## PdCuAgAu in P4mm
DFT (r2SCAN) results
resistivity times mean free path along worst axis: 11.3 ×10⁻¹⁶ Ω m²

## NbPd6Pt2 in C2/m
DFT (r2SCAN) results
resistivity times mean free path along worst axis: 16.7 ×10⁻¹⁶ Ω m²

## V3Mo2Mn in Cmmm
DFT (r2SCAN) results
resistivity times mean free path along worst axis: 24.5 ×10⁻¹⁶ Ω m²

## Mn3Se2S4 in P3m1
r2SCAN+rVV10 results
resistivity times mean free path along worst axis: 109 ×10⁻¹⁶ Ω m²
spin polarisation of current: 98 %